Calculated properties

Task: estimate the HSE result for an Al–Al defect pair (Al_Zr–Al_Zr) in monoclinic ZrO2.
Answer: metastable transition level ε(-/0) measured from the VBM 2.46 eV, metastable transition level ε(-/0) measured down from the CBM 2.75 eV, metastable transition level ε(2-/-) measured from the VBM 1.18 eV and metastable transition level ε(2-/-) measured down from the CBM 4.03 eV

Q: What does r2SCAN+rVV10 give for rhombohedral AlAsO3 (space group R-3)?
A: The formation energy relative to the convex hull is 1 meV atom⁻¹, the atomisation energy per atom is 5.41 eV/atom and the volumetric mass density is 4.04 g/cc.

Task: estimate the r2SCAN+U result for orthorhombic CaCu2O3 (space group Cmmm).
Answer: ΔHf -1.61 eV/atom

Q: What does r²SCAN give for monoclinic Sr2ZnSi2 (space group C2/m)?
A: The atomic volume is 25.4 Å³/atom.

Task: estimate the HSE result for tetragonal Ca12Al14O33 (space group I-4).
Answer: high-frequency dielectric constant ε∞ 2.58, refractive index n 1.61, double refraction 0.005, reflectivity below the band gap 0.054 and optical polarizability 70.6 Å³ per formula unit
Experimentally, Ca12Al14O33 (cubic, I-43d) has a refractive index of 1.608 (at 589 nm, may contain some hydroxyl).

Q: What does HSE give for tetragonal LaCr2Si2C (space group P4/mmm)?
A: The D(E) averaged from about 0.2 eV below to about 0.2 eV above EF is 0.299 states/eV per atom.

Q: What does r²SCAN give for tetragonal La2TiZnAs2O2 (space group P-4m2)?
A: The volumetric mass density is 6.15 g/cc.

Task: estimate the r²SCAN result for hexagonal ScRh6P4 (space group P-6).
Answer: net magnetic moment μ 0.00 Bohr magnetons per atom

Q: What does r²SCAN give for Zn8Ga6Al (space group R-3)?
A: The zinc 3d density of states at the Fermi energy per eV per zinc atom is 0.009, the gallium 4s density of states at the Fermi energy per eV per gallium atom is 0.092, the gallium 4p density of states at the Fermi energy per eV per gallium atom is 0.30 and the aluminum 3p density of states at the Fermi energy per eV per aluminum atom is 0.43.

Task: estimate the r2SCAN+D4 result for α-Zr(0001) surface (space group P6_3/mmc).
Answer: work function φ 4.25 eV
Experiment gives Zr (P63/mmc) a work function of 4.12 eV (thermionic emission).

Q: What does r2SCAN+rVV10 with HSE06 band edges give for N on the S site (N_S) in orthorhombic HgCdS2 (space group Pna2_1) (4a site at x = 0.08, y = 0.62, z = 0.63, growth conditions giving the lowest defect formation energy)?
A: The energy of defect formation with the Fermi level at the gap centre is 4.03 eV.

Task: estimate the HSE result for orthorhombic CsNa2Bi (space group Pmmn).
Answer: calculated band-gap energy 0.48 eV

Task: estimate the r2SCAN+rVV10 shifted to the HSE06 gap result for orthorhombic Rb2OSeCl4 (space group Cmcm).
Answer: energy at which direct absorption first reaches 1 per micrometre 4.15 eV, calculated excess of the optical onset over the energy gap 0.16 eV, energy at which direct absorption first reaches 10 per micrometre 4.20 eV, α_dir(589 nm) 0.00 per μm and limiting efficiency of a 0.5-micrometre-thick solar cell based on the direct absorption spectrum 0.0 %

Task: estimate the r²SCAN result for monoclinic ScNi4 (space group C2/m).
Answer: DOS at the Fermi level 0.80 per eV per atom

Task: estimate the r²SCAN result for tetragonal Ni11CuIn2AlTe2 (space group I4mm).
Answer: incompressibility 125 GPa

Task: estimate the r²SCAN result for orthorhombic KYb2F7 (space group Cmmm).
Answer: dNN(Yb–F) 2.14 angstrom and dNN(K–F) 2.96 angstrom